With r2SCAN, we obtain for Ag2Au3Zn4 (C2/m) a shear modulus G of 23.5 GPa, a Young's modulus E of 66.3 GPa, a Poisson's ratio σ of 0.41, a crystal density of 12.5 g/cc, a modulus of hydrostatic compression of 121 GPa and a universal anisotropy factor A_U of 11.

With r2SCAN, we obtain for Pr2Ti3O8Cl2 (Pbcn) a shear modulus G of 49 GPa and a Young's modulus E of 125 GPa.

With r2SCAN, we obtain for MgGa2GeP4 (I-42m) a shear modulus G of 45 GPa and a Young's modulus E of 114 GPa.

Calculations on Pd5SbSe (P4/mmm) with r2SCAN yield a shear modulus G of 26.9 GPa, a Young's modulus E of 75.7 GPa, a Poisson's ratio σ of 0.41, a crystal density of 10.3 g/cc, a modulus of hydrostatic compression of 138 GPa and a universal anisotropy factor A_U of 1.4.

With r²SCAN+rVV10, we obtain for AgGaTeS (Cc) a shear modulus G of 18 GPa and a Young's modulus E of 49 GPa.

With r2SCAN, we obtain for Y2IrPdIn4 (Amm2) a shear modulus G of 37.0 GPa, a Young's modulus E of 98.6 GPa, a Poisson's ratio σ of 0.33, a crystal density of 8.87 g/cc, a modulus of hydrostatic compression of 96.4 GPa and a universal anisotropy factor A_U of 1.5.

With r2SCAN, we obtain for Ti7TaN8 (Fm-3m) a shear modulus G of 198 GPa and a Young's modulus E of 488 GPa.

Calculations on Mg2Ga2Se5 (P-3m1) with r²SCAN+rVV10 yield a shear modulus G of 23 GPa and a Young's modulus E of 57 GPa.

With r2SCAN, we obtain for SrAu5 (P6/mmm) a shear modulus G of 25.6 GPa, a Young's modulus E of 71.0 GPa, a Poisson's ratio σ of 0.39, a crystal density of 13.9 g/cc, a modulus of hydrostatic compression of 101 GPa and a universal anisotropy factor A_U of 0.22.

Calculations on Ba2ScIrO6 (Fm-3m) with r2SCAN yield a shear modulus G of 93 GPa and a Young's modulus E of 234 GPa.

Calculations on Na4BeN2 (R-3m) with r2SCAN yield a shear modulus G of 26 GPa and a Young's modulus E of 66 GPa.

With r2SCAN, we obtain for Rh3CuIn4 (I4/mmm) a shear modulus G of 39.4 GPa, a Young's modulus E of 109 GPa, a Poisson's ratio σ of 0.38, a crystal density of 10.4 g/cc, a modulus of hydrostatic compression of 147 GPa and a universal anisotropy factor A_U of 4.0.

With r2SCAN, we obtain for Ba3Rh2WO9 (P63/mmc) a shear modulus G of 62.7 GPa, a Young's modulus E of 164 GPa, a Poisson's ratio σ of 0.31, a crystal density of 7.70 g/cc, a modulus of hydrostatic compression of 144 GPa and a universal anisotropy factor A_U of 0.12.

Calculations on FeAl3 (Cmcm) with r2SCAN yield a shear modulus G of 82.9 GPa, a Young's modulus E of 200 GPa, a Poisson's ratio σ of 0.20, a crystal density of 4.04 g/cc, a modulus of hydrostatic compression of 109 GPa and a universal anisotropy factor A_U of 0.55. Experiment gives FeAl3 (C2/m) a Young's modulus of 136 GPa. Experiment gives FeAl3 (monoclinic, C2/m) a density of 3.95 g/cm³.

Calculations on Ti3ZnC2 (P63/mmc) with PBEsol yield a shear modulus G of 92 GPa and a Young's modulus E of 230 GPa.

With r²SCAN+rVV10, we obtain for ZnRu2Te5 (Imm2) a shear modulus G of 47 GPa and a Young's modulus E of 120 GPa.

Calculations on Sr2CaAl2P4 (C2/m) with r2SCAN yield a shear modulus G of 31.7 GPa, a Young's modulus E of 79.2 GPa, a Poisson's ratio σ of 0.25, a crystal density of 3.10 g/cc, a modulus of hydrostatic compression of 51.8 GPa and a universal anisotropy factor A_U of 0.71.

Calculations on CsNbWN4 (R-3m) with r²SCAN+rVV10 yield a shear modulus G of 23 GPa and a Young's modulus E of 59 GPa.

Calculations on Mn2C (P-31m) with r2SCAN yield a shear modulus G of 65 GPa.

Calculations on Ba2FeTaO6 (Fm-3m) with r²SCAN+U yield a shear modulus G of 94.6 GPa, a Young's modulus E of 239 GPa, a Poisson's ratio σ of 0.26, a crystal density of 7.54 g/cc, a modulus of hydrostatic compression of 168 GPa and a universal anisotropy factor A_U of 0.21.

With r2SCAN, we obtain for Co8NiSi4B2 (I-42m) a shear modulus G of 113 GPa, a Young's modulus E of 291 GPa, a Poisson's ratio σ of 0.29, a crystal density of 7.34 g/cc, a modulus of hydrostatic compression of 230 GPa and a universal anisotropy factor A_U of 0.02.

With r2SCAN, we obtain for MgBe3Al4B4 (P-43m) (non-spin-polarized) a shear modulus G of 116 GPa and a Young's modulus E of 269 GPa.

With r2SCAN, we obtain for Y3Mg3Cu2Zn (P-62m) a shear modulus G of 26.2 GPa, a Young's modulus E of 68.8 GPa, a Poisson's ratio σ of 0.31, a crystal density of 4.51 g/cc, a modulus of hydrostatic compression of 61.3 GPa and a universal anisotropy factor A_U of 1.5.

Calculations on In2SbSe (P4/mmm) with r2SCAN yield a shear modulus G of 31 GPa and a Young's modulus E of 80 GPa.